DFT results

At the PBEsol level, magnesium niobium cobalt boride (MgNbCoB<sub>6</sub>) [Pmma] shows a net magnetic moment of 0.00 μB per formula unit. According to r²SCAN, intermetallic FeAl [Imma] has a net magnetic moment of 0.00 μB/formula unit. According to r²SCAN, Ni<sub>18</sub>SiSb<sub>17</sub> [Cm] has a total magnetic moment per formula unit of 0.00 μB. According to r²SCAN, CdZn3S4 [I-42m] has a total spin moment of 0.00 μB per formula unit.